Computed values

Sr2GeSb2 [P21/c, No. 14] by r²SCAN+rVV10 => me* at 9° from c 0.21 m₀, electron mass parallel to the b-axis 0.64 m₀, mn* at 9° to the bc-plane normal 1.3 m₀
La2MgMnO6 [R-3, No. 148], start: r²SCAN by G0W0 from r²SCAN => G₀W₀(r²SCAN) bandgap 4.34 eV, G0W0/r2SCAN lowest spin-allowed direct bandgap 4.39 eV, energy separation between spin-up and spin-down conduction band edges from one-shot GW on r2SCAN 0.00 eV, spin splitting ΔE_VBM (G₀W₀/r²SCAN) 0.00 eV